Calculated properties

When Cl on O's site in C16H16O5S (P-1) (site 2i at 0.1 0.23 0.45) is calculated with DD-RSH-CAM (remark: further charges may be stable), the (+1/0) level relative to the valence band maximum is 1.96 eV and the (+1/0) level's depth below the conduction band minimum is 3.71 eV.
When a tungsten antisite on the yttrium site in Y2WO6 (yttrium oxytungstate) (P212121) (site 4a at 0.02 0.1 0.47) is calculated with HSE, the (-2/-3) level relative to the valence band maximum is 4.53 eV and the (-2/-3) level's depth below the conduction band minimum is 0.45 eV.
We ran r2SCAN+rVV10 with HSE06 band edges on Li on Zn's site in CsTmZnSe3 (Cmcm) (remark: further charges may be stable; 4f levels left out) and found that its (0/-1) level relative to the valence band maximum is 0.23 eV and its (0/-1) level's depth below the conduction band minimum is 2.83 eV.
We ran r2SCAN with HSE06 band edges on interstitial Fe in Pb2ZrTiO6 (R3m) (remark: further charges may be stable) and found that its (+4/+3) level relative to the valence band maximum is 1.29 eV, its (+4/+3) level's depth below the conduction band minimum is 2.59 eV, its (+3/+2) level relative to the valence band maximum is 2.05 eV, its (+3/+2) level's depth below the conduction band minimum is 1.83 eV, its (+2/+1) level relative to the valence band maximum is 2.70 eV and its (+2/+1) level's depth below the conduction band minimum is 1.18 eV.
We ran r²SCAN on magnesium replacing silicon in alpha-quartz silica (P3221) (remark: the host may rearrange around Mg_Si(0)) and found that its (0/-1) level relative to the valence band maximum is 1.19 eV.
We ran PBE0 on a pair made of a nitrogen self-interstitial and a nitrogen self-interstitial in wurtzite aluminum nitride and found that its (+2/+1) level relative to the valence band maximum is 2.44 eV, its (+1/0) level relative to the valence band maximum is 3.07 eV, its (0/-1) level relative to the valence band maximum is 3.79 eV and its (-1/-2) level relative to the valence band maximum is 3.83 eV.
When arsenic replacing sulfur in Ba2P2S6 (barium hexathiohypodiphosphate) (P21/c) (site 4e at 0.31 0.53 0.25) is calculated with r2SCAN+rVV10 with HSE06 band edges, the (+3/+2) level relative to the valence band maximum is 0.24 eV, the (+3/+2) level's depth below the conduction band minimum is 4.06 eV, the (+2/+1) level relative to the valence band maximum is 0.39 eV, the (+2/+1) level's depth below the conduction band minimum is 3.91 eV, the (+1/0) level relative to the valence band maximum is 1.04 eV and the (+1/0) level's depth below the conduction band minimum is 3.26 eV.
When a pair made of carbon replacing gallium and lithium replacing gallium in wurtzite gallium nitride is calculated with r²SCAN (remark: the host may rearrange around C_Ga–Li_Ga(+2)), the (+2/+1) level relative to the valence band maximum is -0.37 eV.